CrNbCN in No. 12
functional: MACE-MPA-0 (machine-learned potential)
cell volume V: 155.0 Å³
number of atoms in the cell: 16

K<sub>2</sub>SrAu<sub>3</sub>Sb<sub>3</sub> in No. 193
functional: r2SCAN+rVV10
cell volume: 532.6 Å³
number of atoms in the cell: 18